At the r2SCAN level, ordered K0.5Li0.5F [C2/c, #15] shows a cell volume of 451.5 Å³ and a number of atoms in the cell of 32. At the r2SCAN level, CsBa2PdH5 [I4/mcm, #140] shows a volume of the unit cell of 705.6 Å³ and a number of formula units Z of 4. According to r2SCAN, NaAgF4 [I4/mcm, #140] has a cell volume V (Z = 4) of 316.1 Å³ and a volume per atom of 13.17 Å³. According to PBEsol, Al4GaAsSb4 [Cm, #8] has a cell volume V of 557.6 Å³, a number of formula units Z of 2 and a volume per atom of 27.88 Å³. At the WC level, InAg2Sb [R-3m, #166] shows a cell volume (hexagonal axes, 12 atoms) of 258.3 Å³. At the r2SCAN+rVV10 level, Cs2SnTe4 [Pnma] shows a cell volume of 1162 Å³ and a number of atoms in the cell of 28. At the HSE06 level, Ta2Nb3Ti2 [R-3m, #166] shows a unit cell volume (hexagonal axes, 21 atoms) of 370.7 Å³ and a volume per atom of 17.65 Å³. At the PET-OMAD-S (machine-learned potential) level, ordered W0.4Mo0.6 [Fmmm, #69] shows a unit cell volume of 309.8 Å³ and a number of atoms in the cell of 20. According to r2SCAN0, Sr2Ge3O8 [P21/c] has a unit cell volume of 783.6 Å³, a number of atoms in the cell of 52 and a volume per atom of 15.07 Å³. According to rev-vdW-DF2, BSe [P63/mmc, #194] has a volume of the unit cell of 53.69 Å³ and a number of atoms in the cell of 4. According to PBEsol, Cs3K2AgSb2 [R-3m, #166] has a cell volume V (hexagonal axes, Z = 3) of 961.2 Å³ and a volume per atom of 40.05 Å³. According to HSE06, K2SiAs2 [Ibam, #72] has a unit-cell volume (Z = 4) of 597.4 Å³.